First-principles data

| Compound | Symmetry | Functional | E_hull [meV/atom] | Atomisation energy per atom [eV per atom] | DOS(E_F) [per eV per atom] | Unrenormalized Sommerfeld coefficient γ_0 [mJ/(mol K²)] | Mass density [g/cc] |
|---|---|---|---|---|---|---|---|
| tetragonal CeRhAsN | P4/nmm, no. 129 | r²SCAN | 0.0 | 5.54 | 0.62 | 5.88 | 8.02 |